* monoclinic La8Si3Sb3 (C2, monoclinic): r2SCAN+rVV10 energy above hull 7 meV/atom, cohesive energy 5.10 eV/atom, states at Fermi level 0.99 per eV per atom, unenhanced Sommerfeld coefficient 32.8 mJ/(mol K²), density 6.06 g/cm³, formation energy with spin-orbit coupling -1.053 eV/atom
* orthorhombic YLa3Sb2 (Immm, orthorhombic): r2SCAN+rVV10 energy above hull 29 meV/atom, cohesive energy 4.81 eV/atom, states at Fermi level 0.86 per eV per atom, unenhanced Sommerfeld coefficient 12.12 mJ/(mol K²), density 6.50 g/cm³, formation energy with spin-orbit coupling -1.040 eV/atom
* Nb5Pt (Cmmm): r2SCAN meta-GGA energy above hull 86 meV/atom, cohesive energy 6.55 eV/atom, states at Fermi level 0.76 per eV per atom, unenhanced Sommerfeld coefficient 10.80 mJ/(mol K²), density 10.46 g/cm³, formation energy with spin-orbit coupling -0.248 eV/atom
* SnNbS2 (P63/mmc): r2SCAN meta-GGA energy above hull 0.0 meV/atom, cohesive energy 4.89 eV/atom, states at Fermi level 0.28 per eV per atom, unenhanced Sommerfeld coefficient 2.64 mJ/(mol K²), density 5.42 g/cm³, formation energy with spin-orbit coupling -0.982 eV/atom [experimental value: density = 5.51 g/cm³ (X-ray density, X-ray powder diffraction)]
* Zr3O (P6322): r2SCAN meta-GGA energy above hull 7 meV/atom, cohesive energy 6.49 eV/atom, states at Fermi level 0.69 per eV per atom, unenhanced Sommerfeld coefficient 6.48 mJ/(mol K²), density 6.70 g/cm³
* cubic NiCr3 (Pm-3n, cubic): r2SCAN meta-GGA energy above hull 133 meV/atom, cohesive energy 3.65 eV/atom, states at Fermi level 0.62 per eV per atom, unenhanced Sommerfeld coefficient 5.88 mJ/(mol K²), density 7.31 g/cm³
* rhombohedral TaBTe (R-3m, rhombohedral): r2SCAN+rVV10 energy above hull 70 meV/atom, cohesive energy 6.26 eV/atom, states at Fermi level 0.15 per eV per atom, unenhanced Sommerfeld coefficient 1.08 mJ/(mol K²), density 10.47 g/cm³, formation energy with spin-orbit coupling -0.541 eV/atom
* NbNi9In2 (P4/mmm): r2SCAN meta-GGA energy above hull 19 meV/atom, cohesive energy 4.57 eV/atom, states at Fermi level 0.54 per eV per atom, unenhanced Sommerfeld coefficient 15.4 mJ/(mol K²), density 9.50 g/cm³